- CuHg2AlTe4 (Pmn2_1, No. 31), point defect N_Te, 2a site (0, 0.14, 0.65), most favorable growth conditions for the defect: r²SCAN+rVV10 with HSE06 band edges midgap formation energy 3.66 eV
- K3AlP2 (P-1, No. 2), point defect H_i, in the growth regime where the defect forms most readily: r²SCAN+rVV10 with HSE06 band edges (remark: further charges may be stable) midgap formation energy 0.37 eV
- zinc-blende GaAs (F-43m), C on Ga's site, in the growth that favours it most: r²SCAN with HSE06 band edges midgap formation energy 4.01 eV
- orthorhombic LaYO3, point defect Zr_Y, in the growth regime where the defect forms most readily: r²SCAN with HSE06 band edges (remark: further charges may be stable) midgap formation energy -1.25 eV